{"formula": "celestine (SrSO4)", "sg": "Pnma", "case": "interstitial Li, in the growth that favours it most", "xc": "r²SCAN with HSE06 band edges", "remark": "further charges may be stable", "formation energy for E_F in the middle of the band gap [eV]": 0.77}
{"formula": "HgCdS2", "sg": "Pmn21", "case": "interstitial H, in the growth that favours it most", "xc": "r²SCAN+rVV10 with HSE06 band edges", "formation energy for E_F in the middle of the band gap [eV]": 0.73}
{"formula": "rhombohedral K₂LiAlH₆", "sg": "R3̄m", "case": "K self-interstitial (Kᵢ), chemical potentials set by the host's decomposition products", "xc": "r²SCAN with HSE06 band edges", "formation energy for E_F in the middle of the band gap [eV]": 2.32}
{"formula": "monoclinic AuGaS₂", "sg": "Cc", "case": "substitutional Mg impurity at the Ga site (Mg_Ga), defect formation energy minimized over growth conditions", "xc": "r²SCAN with HSE06 band edges", "formation energy for E_F in the middle of the band gap [eV]": 0.06}
{"formula": "Janus SnSeS", "sg": "P3m1", "case": "vacant Sn site (Va_Sn), defect formation energy minimized over growth conditions", "xc": "r²SCAN+rVV10 with HSE06 band edges", "formation energy for E_F in the middle of the band gap [eV]": 1.59}
{"formula": "orthorhombic CaAg₂SiSe₄", "sg": "I222", "case": "substitutional Al impurity at the Si site (Al_Si), defect formation energy minimized over growth conditions", "xc": "r²SCAN+rVV10 with HSE06 band edges", "remark": "Its formation energy is below zero at every Fermi level, so either the crystal takes up this defect in bulk, or a competing phase that would limit it isn't listed", "formation energy for E_F in the middle of the band gap [eV]": -0.74}
{"formula": "In2SnO5", "sg": "Cmcm", "case": "Sn vacancy, in the growth that favours it most", "xc": "r²SCAN with HSE06 band edges", "formation energy for E_F in the middle of the band gap [eV]": 6.10}
{"formula": "orthorhombic Na₂PtSe₂", "sg": "Cmc2₁", "case": "substitutional Mg impurity at the Na site (Mg_Na), 4a site, fractional coordinates 0, 0.06, 0, growth limit where the defect forms most readily", "xc": "r²SCAN with HSE06 band edges", "formation energy for E_F in the middle of the band gap [eV]": 0.89}
{"formula": "rhombohedral BiScTe₃", "sg": "R3m", "case": "substitutional N impurity at the Te site (N_Te), 3a site, fractional coordinates 0, 0, 0.82, growth limit where the defect forms most readily", "xc": "r²SCAN+rVV10 with HSE06 band edges", "formation energy for E_F in the middle of the band gap [eV]": 1.09}
{"formula": "tetragonal Zr₂Pt₂GaSb", "sg": "I4̄2d", "case": "substitutional O impurity at the Sb site (O_Sb), defect formation energy minimized over growth conditions", "xc": "r²SCAN with HSE06 band edges", "remark": "further charges may be stable", "formation energy for E_F in the middle of the band gap [eV]": 4.98}
{"formula": "orthorhombic Ca₅Ga₂Sb₆", "sg": "Pbam", "case": "substitutional C impurity at the Sb site (C_Sb), at (0.16, 0.82, 0), Wyckoff 4g, synthesis conditions most conducive to this defect", "xc": "r²SCAN+rVV10 with HSE06 band edges", "formation energy for E_F in the middle of the band gap [eV]": 3.23}
{"formula": "trigonal BiGaTeO₆", "sg": "P312", "case": "substitutional Sb impurity at the Te site (Sb_Te), defect formation energy minimized over growth conditions", "xc": "r²SCAN with HSE06 band edges", "formation energy for E_F in the middle of the band gap [eV]": -0.01}
{"formula": "monoclinic CaB₅O₈(OH)·H₂O", "sg": "P2₁/c", "case": "substitutional F impurity at the O site (F_O), 4e site at (0.21, 0.07, 0.07), most favorable growth conditions for the defect", "xc": "r²SCAN+rVV10 with HSE06 band edges", "formation energy for E_F in the middle of the band gap [eV]": 2.03}
{"formula": "CaAu2O4", "sg": "I41/a", "case": "F on O's site, in equilibrium with the phases into which the crystal would decompose", "xc": "r²SCAN with HSE06 band edges", "remark": "further charges may be stable", "formation energy for E_F in the middle of the band gap [eV]": 1.98}
{"formula": "orthorhombic SbO(AsO₄)", "sg": "P2₁2₁2₁", "case": "substitutional N impurity at the O site (N_O), 4a site, fractional coordinates 0.19, 0.02, 0.81, growth limit where the defect forms most readily", "xc": "r²SCAN with HSE06 band edges", "remark": "further charges may be stable", "formation energy for E_F in the middle of the band gap [eV]": 4.01}
{"formula": "rhombohedral lead sesquioxide", "sg": "R3̄", "case": "substitutional N impurity at the O site (N_O), chemical potentials set by the host's decomposition products", "xc": "r²SCAN+rVV10 with HSE06 band edges", "remark": "further charges may be stable", "formation energy for E_F in the middle of the band gap [eV]": 4.71}
{"formula": "cubic Na₃SbO₃", "sg": "I4̄3m", "case": "vacant O site (Va_O), defect formation energy minimized over growth conditions", "xc": "r²SCAN with HSE06 band edges", "remark": "further charges may be stable", "formation energy for E_F in the middle of the band gap [eV]": 1.28}
{"formula": "orthorhombic SrCaZnP₂", "sg": "Cmc2₁", "case": "substitutional Pm impurity at the Ca site (Pm_Ca), defect formation energy minimized over growth conditions", "xc": "r²SCAN with HSE06 band edges", "formation energy for E_F in the middle of the band gap [eV]": 0.37}
{"formula": "monoclinic LaSiP₃", "sg": "P2₁/c", "case": "vacant P site (Va_P), 4e site at (0.32, 0.71, 0.74), most favorable growth conditions for the defect", "xc": "r²SCAN with HSE06 band edges", "remark": "further charges may be stable", "formation energy for E_F in the middle of the band gap [eV]": 1.62}
{"formula": "rock salt lanthanum phosphide", "sg": "Fm3̄m", "case": "substitutional Ca impurity at the La site (Ca_La), defect formation energy minimized over growth conditions", "xc": "r²SCAN+rVV10 with HSE06 band edges", "formation energy for E_F in the middle of the band gap [eV]": 0.71}
{"formula": "rhombohedral ZnAlAsS", "sg": "R3m", "case": "substitutional O impurity at the As site (O_As), defect formation energy minimized over growth conditions", "xc": "r²SCAN with HSE06 band edges", "remark": "further charges may be stable", "formation energy for E_F in the middle of the band gap [eV]": 2.05}
{"formula": "orthorhombic barium sulfate", "sg": "Pnma", "case": "substitutional Cl impurity at the O site (Cl_O), 4c site (0.19, 0.25, 0.55), most favorable growth conditions for this defect", "xc": "r²SCAN with HSE06 band edges", "formation energy for E_F in the middle of the band gap [eV]": 1.81}
{"formula": "HgCd3Te4", "sg": "I-42m", "case": "In on Cd's site, site 2b at 0 0 0.5, in the growth that favours it most", "xc": "r²SCAN+rVV10 with HSE06 band edges", "formation energy for E_F in the middle of the band gap [eV]": -0.01}
{"formula": "orthorhombic hafnium oxide", "sg": "Pca2₁", "case": "substitutional Se impurity at the O site (Se_O), 4a site, fractional coordinates 0.13, 0.43, 0.36, growth limit where the defect forms most readily", "xc": "r²SCAN with HSE06 band edges", "remark": "further charges may be stable", "formation energy for E_F in the middle of the band gap [eV]": 3.45}